Computed values

Formula & Space group & Functional & Result \\
\hline
MgZnTe₂ & P-4m2 & PET-OMat-S (machine-learned potential) & cell volume 128.2 Å³; number of formula units Z 1 \\
V₂O₅ & I4₁ & DFT (r2SCAN) & unit cell volume 672.3 Å³; number of formula units Z 4; volume per atom 24.01 Å³ \\
Ti₁₀CdIn & C2/m & HSE12 & unit-cell volume (24 atoms) 425.1 Å³; volume per atom 17.71 Å³ \\
beta-MgCl₂ & P-3m1 & PET-OMat-S+D3(BJ) (machine-learned potential) & unit cell volume (3 atoms) 65.91 Å³ \\
CrNiC & Pnma & DFT (r2SCAN) & conventional cell volume (Z = 4) 113.0 Å³ \\
Cd2Sn2AsSb3 & C2 & GAM & volume of the conventional unit cell 581.9 Å³; number of atoms in the cell 16 \\
Sr2Zn3As2O2 & I4/mmm & DFT (r2SCAN) & cell volume V 316.1 Å³; number of formula units Z 2 \\
Fe₁₃Ni₃ & Amm2 & DFT (r2SCAN) & unit cell volume (Z = 2) 371.5 Å³ \\